Calculated properties

## AgCuBeSiS4 (space group I-4)
LDA results
volume of the unit cell: 272.3 Å³
number of formula units Z: 2

## Ta2Ni21B6 (space group Fm-3m)
r²SCAN results
unit cell volume: 1132 Å³
number of formula units Z: 4

## SmPoCl (space group P4/nmm)
r²SCAN+rVV10 results
unit cell volume (Z = 2): 164.2 Å³

## ZrHfGe2O8 (space group P-4m2)
GGA-PBE results
unit cell volume: 131.2 Å³
number of formula units Z: 1